Calculated properties

Within r2SCAN with HSE06 band edges, Te replacing Sb (Te<sub>Sb</sub>) in Sr<sub>3</sub>SbBO<sub>3</sub> (space group P6<sub>3</sub>/mmc) is found to have a (1+/0) defect level above the top of the valence band of 2.65 eV and a (1+/0) defect level below the bottom of the conduction band of 0.28 eV. H vacancy in Rb2ZnH4 (space group Pnma) (site 4c at 0.46 0.25 0.59) was studied in HSE, where its (1+/0) defect level above the top of the valence band equals 3.10 eV, its (1+/0) defect level below the bottom of the conduction band equals 2.09 eV, its (0/1-) defect level above the top of the valence band equals 4.15 eV and its (0/1-) defect level below the bottom of the conduction band equals 1.04 eV. Vanadium replacing Li in Li<sub>7</sub>NbO<sub>6</sub> (space group R3) (9b site (0.01, 0.39, 0.46)) was studied in r2SCAN with HSE06 band edges (remark: The perfect crystal gains by a distortion that a defect or a carrier set off in another calculation, so it is probably unstable at 0 K, and these numbers are for the undistorted form), where its (4+/3+) defect level above the top of the valence band equals 1.87 eV, its (4+/3+) defect level below the bottom of the conduction band equals 3.49 eV, its (3+/2+) defect level above the top of the valence band equals 2.44 eV, its (3+/2+) defect level below the bottom of the conduction band equals 2.92 eV and its (2+/1+) defect level above the top of the valence band equals 3.53 eV. Within DD-RSH-CAM, Sn replacing Sb (Sn<sub>Sb</sub>) in antimony trioxide (space group Pccn) is found to have a (1+/0) defect level above the top of the valence band of 0.96 eV, a (1+/0) defect level below the bottom of the conduction band of 2.89 eV, a (0/1-) defect level above the top of the valence band of 1.25 eV and a (0/1-) defect level below the bottom of the conduction band of 2.60 eV. Rh replacing Zr (Rh<sub>Zr</sub>) in t-zirconia was studied in r2SCAN with HSE06 band edges (remark: further charges may be stable), where its (1-/3-) defect level above the top of the valence band equals 3.72 eV and its (1-/3-) defect level below the bottom of the conduction band equals 1.99 eV. Interstitial H in Cu2CdSnTeSe3 (space group Cm) was studied in HSE, where its (1+/0) defect level above the top of the valence band equals 0.60 eV and its (1+/0) defect level below the bottom of the conduction band equals 0.00 eV. Interstitial Li in B-Ta2O5 (space group C2/c) was studied in r2SCAN with HSE06 band edges, where its (1+/0) defect level above the top of the valence band equals 4.66 eV and its (1+/0) defect level below the bottom of the conduction band equals 0.03 eV. Within r2SCAN with HSE06 band edges, Sb on Ge's site in hexagonal-diamond Ge (space group P63/mmc) (remark: further charges may be stable) is found to have a (1+/0) defect level above the top of the valence band of 0.38 eV and a (1+/0) defect level below the bottom of the conduction band of 0.01 eV. In the lab, Ge (Fd-3m) shows a defect level below the conduction band of 9.6 meV (for Sb, donor, approximate). In the lab, Ge (diamond, Fd-3m) shows a defect level below the conduction band of 0.0096 eV (for Sb, donor). P replacing Si (P<sub>Si</sub>) in wurtz-stannite Li<sub>2</sub>CdSiS<sub>4</sub> was studied in r2SCAN with HSE06 band edges, where its (1+/1-) defect level above the top of the valence band equals 2.87 eV and its (1+/1-) defect level below the bottom of the conduction band equals 0.99 eV. Within r2SCAN with HSE06 band edges, a Be-on-Ge antisite (Be<sub>Ge</sub>) in BeZnGe<sub>2</sub>As<sub>4</sub> (space group I-42m) (remark: further charges may be stable) is found to have a (0/1-) defect level above the top of the valence band of 0.02 eV, a (0/1-) defect level below the bottom of the conduction band of 0.44 eV, a (1-/2-) defect level above the top of the valence band of 0.10 eV and a (1-/2-) defect level below the bottom of the conduction band of 0.36 eV. Within r2SCAN+rVV10 with HSE06 band edges, Fe on Zn's site in Zn3TeSe2 (space group Cc) (site 4a at 0.03 0.41 0.02) is found to have a (1+/0) defect level above the top of the valence band of 0.56 eV, a (1+/0) defect level below the bottom of the conduction band of 1.71 eV, a (0/1-) defect level above the top of the valence band of 1.97 eV and a (0/1-) defect level below the bottom of the conduction band of 0.30 eV. Within DD-RSH-CAM, interstitial Al in GaAlO3 (space group R32) (remark: further charges may be stable) is found to have a (1+/0) defect level above the top of the valence band of 7.65 eV and a (1+/0) defect level below the bottom of the conduction band of 0.03 eV. The vacancy-C pair (V<sub>B</sub>–C<sub>N</sub>) in h-boron nitride (space group P6<sub>3</sub>/mmc) was studied in HSE (remark: C_N–v_B(-3) may not be converged; C_N–v_B can rearrange into a lower defect), where its (2-/3-) defect level above the top of the valence band equals 5.13 eV and its (2-/3-) defect level below the bottom of the conduction band equals 0.42 eV. Within HSE, La replacing Ba (La<sub>Ba</sub>) in Ba<sub>2</sub>InGaO<sub>5</sub> (space group Imma) (remark: further charges may be stable) is found to have a (1+/0) defect level above the top of the valence band of 2.89 eV and a (1+/0) defect level below the bottom of the conduction band of 0.01 eV. A Te vacancy (V<sub>Te</sub>) in ordered Hg<sub>0.125</sub>Cd<sub>0.875</sub>Te (space group F-43m) (16e site (0.87, 0.87, 0.87)) was studied in HSE (remark: further charges may be stable), where its (2+/0) defect level above the top of the valence band equals 0.74 eV and its (2+/0) defect level below the bottom of the conduction band equals 0.53 eV. An O vacancy (V<sub>O</sub>) in gahnite (zinc aluminate) was studied in HSE (remark: further charges may be stable), where its (2+/1+) defect level above the top of the valence band equals 2.90 eV, its (2+/1+) defect level below the bottom of the conduction band equals 3.09 eV, its (1+/0) defect level above the top of the valence band equals 3.12 eV and its (1+/0) defect level below the bottom of the conduction band equals 2.87 eV. Within DD-RSH-CAM, N on O's site in Ba2MgMoO6 (space group Fm-3m) (remark: further charges may be stable) is found to have a (3+/2+) defect level above the top of the valence band of 1.53 eV, a (3+/2+) defect level below the bottom of the conduction band of 2.96 eV, a (2+/1-) defect level above the top of the valence band of 2.35 eV and a (2+/1-) defect level below the bottom of the conduction band of 2.14 eV. F replacing O (F<sub>O</sub>) in Cd<sub>2</sub>P<sub>6</sub>O<sub>17</sub> (space group P2<sub>1</sub>/c) (4e site (0.27, 0.01, 0.34)) was studied in DD-RSH-CAM (remark: By its imaginary polar vibration the perfect crystal would distort at 0 K, and these numbers are for the undistorted form), where its (1+/1-) defect level above the top of the valence band equals 6.52 eV and its (1+/1-) defect level below the bottom of the conduction band equals 3.04 eV. Within HSE, C replacing P (C<sub>P</sub>) in ordered ZnSnAs<sub>0.5</sub>P<sub>1.5</sub> (space group C2) (2b site (0, 0.78, 0.5)) is found to have a (0/1-) defect level above the top of the valence band of 0.02 eV and a (0/1-) defect level below the bottom of the conduction band of 1.37 eV. Within HSE, F replacing Se (F<sub>Se</sub>) in YSc<sub>2</sub>In<sub>3</sub>Se<sub>6</sub> (space group C2/m) (on the 4i (0.28, 0, 0.8) site) (remark: further charges may be stable) is found to have a (1+/0) defect level above the top of the valence band of 0.71 eV and a (1+/0) defect level below the bottom of the conduction band of 0.02 eV. Nb on Si's site in pseudocubic Si3P4 (space group P-43m) was studied in HSE, where its (1+/0) defect level above the top of the valence band equals 0.06 eV and its (1+/0) defect level below the bottom of the conduction band equals 0.95 eV. A Se vacancy (V<sub>Se</sub>) in ordered CdSe<sub>0.75</sub>S<sub>0.25</sub> (space group Pmn2<sub>1</sub>) (Wyck. 2a, frac. coords. 0 0.16 0.62) was studied in HSE (remark: further charges may be stable), where its (2+/0) defect level above the top of the valence band equals 1.21 eV and its (2+/0) defect level below the bottom of the conduction band equals 0.51 eV. Within r2SCAN with HSE06 band edges, interstitial H in Zn2GeSiP4 (space group I-4) is found to have a (1+/1-) defect level above the top of the valence band of 1.25 eV and a (1+/1-) defect level below the bottom of the conduction band of 0.64 eV. Within HSE, a Te vacancy (V<sub>Te</sub>) in LaGaTe<sub>2</sub> (space group P2<sub>1</sub>/m) (2e site (0.72, 0.25, 0.93)) (remark: further charges may be stable) is found to have a (2-/3-) defect level above the top of the valence band of 1.25 eV and a (2-/3-) defect level below the bottom of the conduction band of 0.28 eV. Al replacing Be (Al<sub>Be</sub>) in HgBeSe<sub>2</sub> (space group I-42d) was studied in DD-RSH-CAM, where its (1+/0) defect level above the top of the valence band equals 2.17 eV and its (1+/0) defect level below the bottom of the conduction band equals 0.00 eV. Within r2SCAN+rVV10 with HSE06 band edges, Mg on Ga's site in Ga7AlSb8 (space group F-43m) (site 24g at 0.0 0.25 0.25) is found to have a (0/1-) defect level above the top of the valence band of 0.02 eV and a (0/1-) defect level below the bottom of the conduction band of 0.91 eV. La on Sr's site in SrCa3Te4 (space group Cmmm) was studied in r2SCAN+rVV10 with HSE06 band edges, where its (1+/0) defect level above the top of the valence band equals 2.25 eV and its (1+/0) defect level below the bottom of the conduction band equals 0.06 eV. Within r2SCAN with HSE06 band edges, C replacing N (C<sub>N</sub>) in ordered In<sub>0.25</sub>Ga<sub>0.75</sub>N (space group Cm) (Wyck. 2a, frac. coords. 0.69 0 0.69) (remark: further charges may be stable) is found to have a (0/1-) defect level above the top of the valence band of 0.60 eV and a (0/1-) defect level below the bottom of the conduction band of 1.58 eV. Within DD-RSH-CAM, C replacing As (C<sub>As</sub>) in ZrCuSiAs-type LaZnAsO (remark: further charges may be stable) is found to have a (0/1-) defect level above the top of the valence band of 0.50 eV and a (0/1-) defect level below the bottom of the conduction band of 1.07 eV. Ni replacing vanadium (Ni<sub>V</sub>) in brannerite-type cadmium metavanadate (space group C2/m) was studied in HSE, where its (2+/1+) defect level above the top of the valence band equals 0.39 eV, its (2+/1+) defect level below the bottom of the conduction band equals 3.29 eV, its (1+/0) defect level above the top of the valence band equals 1.14 eV, its (1+/0) defect level below the bottom of the conduction band equals 2.55 eV, its (2-/3-) defect level above the top of the valence band equals 2.67 eV and its (2-/3-) defect level below the bottom of the conduction band equals 1.02 eV. Within PBE0, the Cu-La pair (Cu<sub>i</sub>–La<sub>Al</sub>) in corundum (alumina) (remark: La_Al–Cu_i(+4) may not be converged) is found to have a (4+/3+) defect level above the top of the valence band of 0.39 eV. An O vacancy (V<sub>O</sub>) in Bi<sub>2</sub>P<sub>4</sub>O<sub>13</sub> (space group C2/c) (Wyckoff position 8f (0.11, 0.49, 0.39)) was studied in DD-RSH-CAM, where its (2+/0) defect level above the top of the valence band equals 4.62 eV, its (2+/0) defect level below the bottom of the conduction band equals 3.59 eV, its (0/1-) defect level above the top of the valence band equals 6.05 eV, its (0/1-) defect level below the bottom of the conduction band equals 2.15 eV, its (1-/2-) defect level above the top of the valence band equals 7.49 eV and its (1-/2-) defect level below the bottom of the conduction band equals 0.71 eV.